Simulation summary

compound  symmetry  method  result
orthorhombic FeOF  Pmn21, No. 31  r²SCAN  average spin moment per Fe atom including induced moments 4.68 μB
trigonal Rb3MgNi2F9  P-3m1, No. 164  r²SCAN+U  average spin moment per Ni atom including induced moments 2 μB